Simulation summary

tetragonal Ir1 La1 Sn5 (P4/mmm), 119Sn Mössbauer parameters by r²SCAN => mean isomer shift against CaSnO3 or SnO2 2.27 mm/s